compound, theory, remark, vibrational entropy at 300 K [k_B per atom], zero-point energy [meV/atom]
a-La0.46Hf0.31Al0.23O1.655, r2SCAN+rVV10, a learned potential made the glass, 2.65, 64.0
amorphous Al47B34Si19 oxynitride with 5% N, r2SCAN+rVV10, a learned potential made the glass, 1.55, 107
a-Ta0.89Hf0.11O2.445, r2SCAN+rVV10, a learned potential made the glass, 2.48, 71.3
a-Ge5S37Sb58, r2SCAN+rVV10, a learned potential made the glass, 4.91, 27.4
a-Hf0.53Si0.47O2, r2SCAN+rVV10, a learned potential made the glass, 2.10, 84.7
a-Hf0.5La0.39Si0.11OxNy (N/(N+O) = 0.26), r2SCAN+rVV10, a learned potential made the glass, 2.68, 64.6
a-Ti0.88Y0.12O1.94, r2SCAN+rVV10, a learned potential made the glass, 2.09, 73.4
a-In0.5Al0.27Sn0.23O1.615, r2SCAN+rVV10, a learned potential made the glass, 2.35, 70.2
amorphous C56B30N14 at 2.801 g/cm³, r2SCAN+rVV10, a learned potential made the glass, 0.647, 153
B16Fe56Si12Ta16 metallic glass, r2SCAN, a learned potential made the glass, 3.18, 47.2
a-Bi0.66Nb0.34O1.84, r2SCAN+rVV10, a learned potential made the glass, 3.12, 57.4
a-Si0.52La0.25Zr0.23O1.875, r2SCAN+rVV10, a learned potential made the glass, 2.16, 83.6
a-Ge0.72Si0.15Bi0.13O1.935, r2SCAN+rVV10, a learned potential made the glass; the cells have voids, 2.39, 79.7
a-As39Se52Te9, r2SCAN+rVV10, a learned potential made the glass, 5.15, 25.1
a-Si0.53Mg0.39B0.08OxNy (N/(N+O) = 0.15), r2SCAN+rVV10, a learned potential made the glass, 1.68, 97.4
a-Ge43Se40Te17, r2SCAN+rVV10, a learned potential made the glass, 5.00, 25.3
amorphous Sn64Ga20Si16 oxide, r2SCAN+rVV10, a learned potential made the glass, 2.24, 75.0
a-Si0.85Mg0.15O1.85, r2SCAN+rVV10, a learned potential made the glass, 1.73, 101
amorphous In18Sb6Se76, r2SCAN+rVV10, a learned potential made the glass, 5.24, 23.2
a-As14Te86, r2SCAN+rVV10, a learned potential made the glass, 6.10, 17.3
Si12W21Zr67 metallic glass, r2SCAN, a learned potential made the glass, 4.40, 28.7
a-Bi0.53Pb0.33Ta0.14O1.475, r2SCAN+rVV10, a learned potential made the glass, 3.63, 49.8
a-Si0.9B0.1OxNy (N/(N+O) = 0.57), r2SCAN+rVV10, a learned potential made the glass, 1.30, 112
a-Al0.68Ti0.2Si0.12O1.66, r2SCAN+rVV10, a learned potential made the glass, 1.66, 89.7
amorphous Bi56Ta44 oxide, r2SCAN+rVV10, a learned potential made the glass, 3.01, 59.9
a-Zn0.69In0.24W0.07O1.26, r2SCAN+rVV10, a learned potential made the glass, 2.81, 59.7
amorphous Co50Fe25Si25, r2SCAN, a learned potential made the glass; some cells are partly ordered, 3.24, 42.4
In24.5Al6.3Ga5.9Sn2.8O60.6 glass, r2SCAN+rVV10, a learned potential made the glass, 2.44, 67.2
a-Hf0.56Nb0.44O2.22, r2SCAN+rVV10, a learned potential made the glass, 2.39, 69.9
a-Al0.65Si0.19La0.16O1.595, r2SCAN+rVV10, a learned potential made the glass, 1.85, 88.0
amorphous Fe61Ta20Cr19, r2SCAN, a learned potential made the glass; some cells are partly ordered, 3.80, 34.1
amorphous Si70Mg30 oxynitride with 31% N, r2SCAN+rVV10, a learned potential made the glass, 1.61, 98.8